Simulation summary

Ca(HF2)2 (calcium hydrogen difluoride) (Fddd); DFT-r2SCAN; net magnetic moment 0.00 μB per formula unit
Pd3BaSi2 (P6/mmm); DFT-r2SCAN; net moment per formula unit 0.00 μB
CaSb2F8 (C2/m); r2SCAN+rVV10; magnetic moment 0.00 μB per formula unit
GaCd2CuS4 (I-42m); DFT-HSE06; magnetic moment 0.00 μB per formula unit